ScAlF6 in Fm-3m by DD-RSH-CAM → calculated smallest direct gap 14.76 eV
CrSiSe2F in No. 123 by r2SCAN meta-GGA → shear modulus 43.6 GPa, Young's modulus 110 GPa, Poisson ratio 0.26, density 4.85 g/cm³, hydrostatic bulk modulus 77.0 GPa, universal anisotropy index 2.0
TaW in No. 12 by r2SCAN meta-GGA → states at the Fermi level 0.64 per eV per atom
FeCo2Ni in I-4m2 by r²SCAN with spin–orbit coupling → magnetic anisotropy constant 0.64 MJ/m³, magnetic anisotropy energy 0.044 meV per magnetic atom, magnetic anisotropy field 0.87 T, magnetic hardness parameter 0.48, bound on the energy product 683 kJ/m³, spin magnetisation 1.86 T
BaAgBi in P63/mmc, (11-20) surface, 9.8 Å film by GGA-PBEsol → surface energy 0.7 J/m²
Y4Zr3O12 in P-1, Y vacancy, site 2i at 0.3 0.13 0.61, in the growth that favours it most by r²SCAN with HSE06 band edges (remark: further charges may be stable) → formation energy with Fermi level at valence band top (charge +3) 2.67 eV, formation energy with Fermi level at valence band top (charge +2) 3.46 eV, formation energy with Fermi level at valence band top (charge +1) 4.49 eV, formation energy with Fermi level at valence band top (charge 0) 5.79 eV, formation energy with Fermi level at valence band top (charge -1) 7.45 eV, formation energy with Fermi level at valence band top (charge -2) 8.93 eV
Ti7SiN8 in No. 225 by r2SCAN meta-GGA → mean linear thermal expansion (1000 K) 11.1 ppm/K, mean linear thermal expansion (1300 K) 11.4 ppm/K
C15H13MnNO5 in No. 2 by r²SCAN+rVV10 → field gradient Vzz (N) 5.09 ×10²¹ V/m², field gradient's asymmetry (N) 0.29, quadrupole coupling size (N) 2.52 MHz, highest NQR line (N) 2.07 MHz
alpha-V2O5 in Pmmn, +2.25% shear strain between [010] and [100] by GGA-PBEsol → lowest optical phonon at the zone centre (negative if imaginary) 63.61 cm⁻¹, mean electronic relative permittivity 5.457, long-wavelength refractive index (mean over directions) 2.336 [observed: unstrained V2O5 (Pmmn): electronic permittivity = 4, refractive index = 2.42]
ZrHfSnS6 in No. 156, in the unit cell of ZrHfSnSe6 by rev-vdW-DF2 → calculated band gap 1.0 eV
ordered Al0.25In0.75P0.75As0.25 in No. 6 by r2SCAN meta-GGA (remark: without LO-TO splitting) → highest zone-center phonon frequency 403 cm⁻¹
InSbTe2 in No. 160 by r²SCAN+rVV10 → shear modulus 14.7 GPa, Young's modulus 37.2 GPa, Poisson ratio 0.27, density 6.24 g/cm³, hydrostatic bulk modulus 26.3 GPa, universal anisotropy index 0.26
Na2GeOsO6 in No. 1 by r²SCAN shifted to the HSE06 gap → refractive index at 589 nm (at 60° from c) 2.08, refractive index at 589 nm (at 31° from c) 2.19, refractive index at 589 nm (at 16° from b) 2.67
VH2(111) on a Sb2Te3(0001) substrate by r²SCAN+rVV10 (remark: this method failed a lab check: work of separation) → work of separation 0.29 J/m²
MoPd in No. 51 by r2SCAN meta-GGA → shear modulus 101 GPa, Young's modulus 266 GPa, Poisson ratio 0.32, density 11.2 g/cm³, hydrostatic bulk modulus 247 GPa, universal anisotropy index 0.61
C14H14I2N2O2Pt in No. 14 by r²SCAN+rVV10 → electrons per atom (filled shells, C 2p) 2.6, band centre from the valence band top (filled shells, C 2p) -5.78 eV, electrons per atom (filled shells, O 2p) 4.6, band centre from the valence band top (filled shells, O 2p) -4.27 eV, electrons per atom (filled shells, I 5p) 5.4, band centre from the valence band top (filled shells, I 5p) -1.57 eV
CaAl2Si2O8 in No. 147 by HSE06 hybrid DFT → density 2.758 g/cm³, mean distance to the nearest neighbour 1.693 Å, lattice constant a 5.113 Å, lattice constant c 7.398 Å, mean distance from the Ca site to its 6 nearest neighbours 2.441 Å [observed: CaAl2Si2O8 (anorthite, P-1): density = 2.73 g/cm³ (average specific gravity of natural mineral)]
CoPtCuAl5 in No. 99 by GGA-PBEsol → formation energy -0.4 eV per atom
BaMnTeO6 in No. 149, for T = 600 K by r²SCAN+U → frequency below which heat is carried in 100 nm grains (50%) 84 cm-1, frequency below which heat is carried in 100 nm grains (90%) 311 cm-1
Cu7Al3 in No. 12, (110) face, film thickness 14.3 Å by rMS-RPBEl (remark: doubtful: the cells may differ in a second way, such as a distortion that only some of them made, so their differences needn't come from the stated change) → work function 4.5 eV
Sr2TiTaO6 in No. 2 by r²SCAN+U → volume 13 Å³ per atom
ScV2O6 in Cm by HSE06, on the structure from r²SCAN+U → electronic permittivity 5.72
Ca2ZnAsSb in No. 36 by r2SCAN meta-GGA → formation energy -1.1 eV per atom
Ca3ZnGa3Ge2 in No. 189 by r2SCAN meta-GGA → mean Bader charge (Ca) 1.34 e, mean Bader charge (Zn) -0.46 e, mean Bader charge (Ga) -0.30 e, mean Bader charge (Ge) -1.34 e